First-principles data

## Ir6CdAl5 in Cmmm
PET-MAD-S 1.6 (machine-learned potential) results
energy of formation: -0.81 eV per atom